DFT results

BaCa2Ag2Sn2 (space group R-3m, #166) was studied in r2SCAN, where its 5p orbital population per Ba atom (occupied states) equals 6.0, its centroid of the occupied Ba 5p PDOS (EF = 0) equals -14.19 eV, its 4d orbital population per Ag atom (occupied states) equals 9.9, its centroid of the occupied Ag 4d PDOS (EF = 0) equals -4.88 eV, its 5s orbital population per Sn atom (occupied states) equals 1.6 and its centroid of the occupied Sn 5s PDOS (EF = 0) equals -7.29 eV.
CaCuSn (space group Pnma, #62) was studied in r2SCAN, where its 3d orbital population per Cu atom (occupied states) equals 9.8, its centroid of the occupied Cu 3d PDOS (EF = 0) equals -3.00 eV, its 5s orbital population per Sn atom (occupied states) equals 1.6, its centroid of the occupied Sn 5s PDOS (EF = 0) equals -7.41 eV, its 5p orbital population per Sn atom (occupied states) equals 3.8 and its centroid of the occupied Sn 5p PDOS (EF = 0) equals -2.21 eV.
Within r2SCAN+rVV10, Se2O2F2 (space group C2) is found to have a 4p orbital population per Se atom (occupied states) of 2.4, a VBM-referenced center of mass of the occupied Se 4p partial DOS of -5.17 eV, a 2p orbital population per O atom (occupied states) of 4.6, a VBM-referenced center of mass of the occupied O 2p partial DOS of -3.62 eV, a 2p orbital population per F atom (occupied states) of 5.4 and a VBM-referenced center of mass of the occupied F 2p partial DOS of -4.88 eV.
Within r2SCAN, CaPd10P3 (space group Fm-3m, #225) is found to have a 4d orbital population per Pd atom (occupied states) of 9.2, a centroid of the occupied Pd 4d PDOS (EF = 0) of -3.14 eV, a 3p orbital population per P atom (occupied states) of 3.5 and a centroid of the occupied P 3p PDOS (EF = 0) of -5.37 eV.
La2Rh3AgGe4 (space group P-4m2, #115) was studied in r2SCAN, where its 4d orbital population per Ag atom (occupied states) equals 9.7, its centroid of the occupied Ag 4d PDOS (EF = 0) equals -5.54 eV, its 4s orbital population per Ge atom (occupied states) equals 1.4, its centroid of the occupied Ge 4s PDOS (EF = 0) equals -8.93 eV, its 4p orbital population per Ge atom (occupied states) equals 2.8 and its centroid of the occupied Ge 4p PDOS (EF = 0) equals -3.12 eV.
Within r2SCAN+U, PbNi2F9 (space group C2, #5) is found to have a 2p orbital population per F atom (occupied states) of 5.6 and a VBM-referenced center of mass of the occupied F 2p partial DOS of -3.18 eV.
Zr2NbCu (space group P4/mmm, #123) was studied in r2SCAN, where its 4d orbital population per Zr atom (occupied states) equals 3.1, its centroid of the occupied Zr 4d PDOS (EF = 0) equals -1.59 eV, its 4d orbital population per Nb atom (occupied states) equals 4.4, its centroid of the occupied Nb 4d PDOS (EF = 0) equals -1.31 eV, its 3d orbital population per Cu atom (occupied states) equals 9.7 and its centroid of the occupied Cu 3d PDOS (EF = 0) equals -3.30 eV.
Within r2SCAN, Zr6AgIn5 (space group Cmmm, #65) is found to have a 5p orbital population per In atom (occupied states) of 2.3 and a centroid of the occupied In 5p PDOS (EF = 0) of -2.67 eV.